Simulation summary

Q: What does HSE06 + spin-orbit coupling give for SrMgSn in Pnma?
A: The undoped Seebeck coefficient at 300 K in the density-of-states scattering model is 41 μV/K, the undoped Seebeck coefficient at 600 K in the density-of-states scattering model is 23 μV/K and the undoped Seebeck coefficient at 900 K in the density-of-states scattering model is 20 μV/K.